Calculated properties

We ran DFT (PBEsol) on Na5InS4 (P2_1/m, #11) and found that its cell volume (Z = 2) is 457.9 Å³.

We ran r²SCAN+rVV10 on Mg2CdTeSe2 (Cmc21) and found that its cell volume is 692.6 Å³ and its number of formula units Z is 4.

We ran r2SCAN meta-GGA on Mg2PbZnSe4 (I-42m) and found that its unit-cell volume is 449.8 Å³ and its number of formula units Z is 2.

When ScSbSe3 (Fdd2, #43) is calculated with r²SCAN+rVV10, the unit-cell volume (80 atoms) is 2186 Å³.

When CaY3 (P-6m2, #187) is calculated with r2SCAN meta-GGA, the unit-cell volume is 141.2 Å³ and the number of atoms in the cell is 4.

When Ba2MgBi2 (Ibam) is calculated with HSE06 hybrid DFT, the unit-cell volume is 792.9 Å³ and the number of atoms in the cell is 20.

We ran DFT (PBEsol) on Li5AgIn2Al4Se12 (I-4, #82) and found that its volume of the unit cell is 1154 Å³, its number of atoms in the cell is 48 and its volume per atom is 24.05 Å³.

We ran r²SCAN+rVV10 on Sn4P3 (R-3m, #166) and found that its conventional cell volume (hexagonal axes) is 481.7 Å³ and its number of formula units Z is 3.